First-principles data

DFT (r2SCAN) gives monoclinic K2Ru(SO4)2·6H2O [P21/c, No. 14] a computed minimum direct energy gap of 2.72 eV. GW (G0W0@HSE06) gives Ge2Sn4Se5Te [P3m1] a computed smallest direct gap of 0.490 eV.